crystal & space group & system & method & result \\
\hline
NaPb$_{2}$CrCl$_{8}$ & #10 & - & HSE06 & largest absolute integrated magnetization in any Cr atomic sphere 2.77 μ_B \\
CdAs2 & I4122 & -4.5% biaxial strain in the (110) plane & HSE06 & lowest ω$_{opt}$(Γ) (< 0 if imaginary) 48.72 cm⁻¹ \\
Ca3Zn8Ga & R3m & - & r²SCAN & calculated band-gap energy 0.0 eV \\
Tl$_{2}$Sc$_{2}$Te$_{3}$Se & #166 & gap: own, wavelength: 365, period: 100, width: 30, height: 150 & r2SCAN, with independent particles & n$_{film}$(365 nm) 3.73; Im(ñ) of the film at 365 nm 2.20 \\
Sr$_{2}$Ti$_{3}$O$_{8}$ & #12 & Li dopant on a Sr site & HSE06 & charge-state transition level (+2/+1) referenced to the VBM 0.88 eV; charge-state transition level (+2/+1) under the CBM 3.61 eV; charge-state transition level (+1/-1) referenced to the VBM 1.35 eV; charge-state transition level (+1/-1) under the CBM 3.15 eV \\
Ga$_{5}$PAs$_{2}$Sb$_{2}$ & #119 & - & SevenNet-0 (machine-learned potential) & bulk modulus 50 GPa \\
tetragonal Ag2CeSi2 & I4/mmm & - & r²SCAN & N_5d(E$_{F}$) of Ce in states/(eV·Ce atom) 0.39; N_4f(E$_{F}$) of Ce in states/(eV·Ce atom) 0.42; N_4d(E$_{F}$) of Ag in states/(eV·Ag atom) 0.042; N_3p(E$_{F}$) of Si in states/(eV·Si atom) 0.20 \\
Cu$_{2}$MoO$_{4}$(SeO$_{3}$) & #14 & - & HSE06 & largest absolute integrated magnetization in any Cu atomic sphere 0.77 μ_B \\
CsPuVSe$_{4}$ & #11 & - & r2SCAN+rVV10 & net magnetization 0.9 μB per atom \\
AgMg2InSe4 & Cm & - & strained cells' stresses (r2SCAN+rVV10) & longitudinal modulus M passed to AMSET 66 GPa \\
CrMnRuGe & F-43m & - & r²SCAN & number of electrons in occupied 4s states per Ge atom 1.4; mean energy of the filled germanium 4s states measured from the Fermi level -9.90 eV; number of electrons in occupied 4p states per Ge atom 3.1; mean energy of the filled germanium 4p states measured from the Fermi level -4.36 eV \\
LaSc$_{3}$Lu$_{4}$S$_{12}$ & #6 & - & r²SCAN & calculated band-gap energy 2.0 eV \\